Simulation summary

Crystal	Symmetry	Method	Result
Ga32O47Te	C2	B3LYP	unit-cell volume 1650 Å³; number of atoms in the cell 160
HgSr	Pm-3m	PW91	unit cell volume (Z = 1) 64.57 Å³; volume per atom 32.28 Å³